Zn8RhSc3 (space group R3m, No. 160) / DFT (r2SCAN) / absorption cross section per particle volume (C_abs/V) for a small sphere immersed in water, 400 to 700 nm 16 μm²/μm³ / absorption cross section per particle volume (C_abs/V) for a small sphere immersed in water, 700 to 1350 nm 5.2 μm²/μm³